Computed values

- Ir2Cu3Al3 (P3m1), +1.5% biaxial strain in the (0001) plane: r2SCAN meta-GGA volume 15 Å³/atom
- (331)-oriented D03 Fe3Si surface: r2SCAN meta-GGA work function 4.3 eV